compound  space group  theory  net moment [μB/atom]
Sc5Pd2Sb  I4/mcm  DFT (PBEsol)  0.00